DFT results

A neutral Co-on-Si antisite in trigonal Y₃CoAl₃Si₂ (space group P31m) (cell size N_atoms = 27) was studied in GGA-PBEsol, where its density of states within about 0.4 eV of the Fermi energy equals 0.457 states/eV per atom.
NbFe8Al3 (space group P3m1) was studied in r²SCAN, where its density of states within about 0.4 eV of the Fermi energy equals 0.636 states/eV per atom, its spin polarisation in the vicinity of the Fermi level equals -12.61 % and its max. atomic spin moment ms equals 2.465 μ_B.
Within r²SCAN, substitutional Mo on the As site in luzonite (Cu₃AsS₄) (1-in-4 replacement) is found to have a density of states within about 0.4 eV of the Fermi energy of 0.238 states/eV per atom.
A neutral Rh vacancy in YZnRhGe2 (space group I-4m2) (25-atom cell) was studied in r²SCAN, where its density of states within about 0.4 eV of the Fermi energy equals 0.355 states/eV per atom.